Calculations on NaAlSi [#129] with DFT (PBE) (remark: doubtful: it includes the strain energy of another functional's geometry) yield a ΔEf of -0.10 eV/atom.